formula & symmetry & case & theory & remark & result \\
\hline
tetragonal Ba₂YHO₃ & P4/nmm & H monovacancy (VH), at the chemical potential limit most favorable to the defect & r2SCAN with HSE06 band edges & - & defect formation energy at mid-gap -0.78 eV \\
ZnGeP₂ (110)/cubic PbTiO₃ (110) junction & - & - & r2SCAN+rVV10 & - & shortest distance across the interface 1.83 angstrom; interfacial dipole shift 1.32 eV \\
C12H11CdN9O3 & C2 & - & r2SCAN+rVV10 & - & electron effective mass along [001] 1.7 mₑ; conduction-band effective mass along b 14 mₑ \\
tetragonal SrNi₂B₂C & I4/mmm & - & r²SCAN & metallic, and in good metals electrons carry most of the heat & B/G 2.08; longitudinal elastic wave velocity (vl) 6.57 km s⁻¹; shear sound velocity 3.55 km s⁻¹; average acoustic velocity 3.97 km s⁻¹; Debye temperature 522 K; minimum lattice thermal conductivity 1.5 W/mK \\